Computed values

Formula; Symmetry; Method; Result
rhombohedral Mg-Ni-Cu compound Mg2NiCu3; R-3m; DFT (PBEsol); "volume of the conventional unit cell (hexagonal axes) 244.5 Å³; number of atoms in the cell 18; volume per atom 13.58 Å³"
orthorhombic francium lithium gallium arsenide (Fr2LiGaAs2); Ibam; r²SCAN+rVV10; "unit cell volume 719.5 Å³; number of atoms in the cell 24; volume per atom 29.98 Å³"
orthorhombic tin sulfide (SnS); Pnma; DFT (PBEsol); "cell volume V 187.8 Å³; number of atoms in the cell 8; volume per atom 23.48 Å³"
B2 CaCd; -; r2SCAN meta-GGA; "conventional cell volume 55.64 Å³; number of formula units Z 1"